Computed values

Task: estimate the r²SCAN result for BiRuF$_6$ (space group R$\bar{3}$).
Answer: theoretical density 5.83 g/cm3, ΔE vs. competing phases 69 meV/atom and cohesive energy 3.90 eV atom⁻¹

Q: What does r²SCAN give for V3BeN (space group Cmcm)?
A: The theoretical density is 5.60 g/cm3, the ΔE vs. competing phases is -12 meV/atom, the cohesive energy is 5.27 eV atom⁻¹ and the electronic DOS g(E$_F$) is 0.47 per eV per atom.

Task: estimate the PBEsol result for Zn2SSe (space group P-4m2) (+3% biaxial strain in the (001) plane) (remark: without LO-TO splitting).
Answer: ω$_{max}$(Γ) 277 1/cm

Task: estimate the PBEsol result for Ga3P2As (space group P3m1).
Answer: G$_{VRH}$ 49.79 GPa, Young's modulus (Voigt–Reuss–Hill average) 123.6 GPa, elastic stiffness c11 154.7 GPa, elastic stiffness c12 47.01 GPa and elastic stiffness c13 37.28 GPa

Task: estimate the WC result for B2 ZrRu (space group Pm$\bar{3}$m) (+3% (001) biaxial strain, out-of-plane dimension fixed) (remark: doubtful).
Answer: mean Fermi velocity ⟨v$_F$⟩ 5.469 10⁵ m/s

Task: estimate the PBE result for rock-salt YN (space group Fm-3m).
Answer: shear elastic modulus 121 GPa and Young modulus 289 GPa

Q: What does DD-r2SCANH with spin-orbit coupling give for Mg$_2$ScTaO$_6$ (space group R3)?
A: The DD-r²SCANH E$_g$(min. direct) − E$_g$(fundamental) is 0.17 eV.

Task: estimate the r2SCAN+rVV10 result for ZrSnSe$_4$ (space group Cmc2$_1$).
Answer: average volume per atom 26.6 Å³ per atom

Task: estimate the r²SCAN result for Ga4GeSiTe2 (space group P-42c).
Answer: heat of formation -0.21 eV atom⁻¹

Experiment gives BAs (F-43m) a Poisson's ratio of 0.22 (cubic) and a Debye temperature of 800 K (zincblende).
Task: estimate the PBE result for cubic BAs.
Answer: maximum phonon frequency at Γ (simulation cell) 714.1 1/cm, isotropic Poisson ratio (VRH) 0.140, aggregate compressional wave velocity V$_P$ 7.662 km s⁻¹, polycrystalline shear wave velocity 4.958 km s⁻¹ and Debye temperature derived from elastic moduli 672.1 K

Q: What does r²SCAN give for Ag$_2$Ba$_3$O$_6$ (space group I4/mmm)?
A: The magnetization M is 0.00 μB per atom.

Q: What does PBE give for Li$_3$Ge (space group Cmmm)?
A: The heat of formation is -0.31 eV atom⁻¹.

Task: estimate the r²SCAN result for Cs2MgPdBr6 (space group Fm-3m).
Answer: average volume per atom 31.1 Å³ per atom

Task: estimate the PET-OMAD-S (machine-learned potential) result for CdZnO2 (space group P-4m2).
Answer: G$_{VRH}$ 24.37 GPa, Young's modulus (Voigt–Reuss–Hill average) 68.53 GPa, elastic stiffness c11 166.7 GPa, elastic stiffness c12 80.64 GPa, elastic stiffness c13 115.0 GPa and elastic stiffness c33 144.0 GPa

Task: estimate the a learned potential result for NaFeIr$_2$O$_8$ (space group P2/c) (pair: Fe Na).
Answer: ML-potential energy change for the most favourable interchange of two atoms (ML-relaxed cells, not DFT-relaxed) 1.48 eV and lowest alternative site-ordering energy with the crystal as zero, by MLIP on cells optimised with the MLIP and not DFT (smallest cells, or any cell when clearly below zero) 20 meV/atom

Q: What does GFN1-xTB (tight binding) give for AgCuHgI$_4$ (space group P222) (+2.4% (100) biaxial strain, out-of-plane dimension fixed)?
A: The E(ε) − E(0) is 4.844 meV/atom and the ⟨σ$_∥$⟩ (tension positive) is 0.855 GPa.

Task: estimate the PBE0@PBE result for Ruddlesden-Popper Ba$_2$SnO$_4$ (at 3 GPa).
Answer: calculated E$_g$ 5.33 eV

Task: estimate the optB88-vdW result for α-Pt$_2$Si (at 7.5 GPa).
Answer: average DOS within approximately ±0.2 eV of the Fermi level 0.254 states/eV per atom and mean Fermi velocity ⟨v$_F$⟩ 10.36 10⁵ m/s

Q: What does r2SCAN+rVV10 give for Tl$_2$IBr (space group Amm2)?
A: The heat of formation is -0.82 eV atom⁻¹.

Q: What does r²SCAN give for Cs$_3$NO$_4$ (space group P$\bar{4}$3m)?
A: The average volume per atom is 22.1 Å³ per atom.

Task: estimate the PBE result for OsGaAl (space group Fdd2).
Answer: theoretical density 11.12 g/cm3, ΔE vs. competing phases 26 meV/atom and cohesive energy 5.18 eV atom⁻¹

Task: estimate the VASP (PBEsol) result for WSe$_2$–WS$_2$ mixed crystal with 10% WS$_2$ and Nb impurities at a density of 10^19.33 cm⁻³ (growth conditions: 800 °C, anion share 0).
Answer: log₁₀ of the hole density in cm⁻³ 19.00, log10 of the solubility limit in cm⁻³ 20.79 and supersaturation of the dopant -0.693 eV

In the lab, VO2 (monoclinic) shows a band gap of 0.7 eV (semiconducting phase below 67 C).
Task: estimate the PBEsol+DMFT at 600 K, paramagnetic result for paramontroseite VO$_2$ (double counting: following, kelvin: 600).
Answer: paramagnetic DMFT band gap 0.0 eV, DMFT mass enhancement 2.1, linear specific-heat coefficient γ (DMFT, per f.u.) 27.8 mJ/(mol K²), maximum persistent local magnetic moment along one axis in the paramagnetic state (DMFT) 0.7 μB and largest equal-time local moment ⟨m_z²⟩^(1/2) from dynamical mean-field theory (DMFT) 1.58 μB

Task: estimate the PBEsol result for Cu$_3$AgBr$_4$ (space group Pm$\bar{3}$m).
Answer: Debye temperature derived from elastic moduli 179.4 K and average DOS within approximately ±0.4 eV of the Fermi level 0.330 states/eV per atom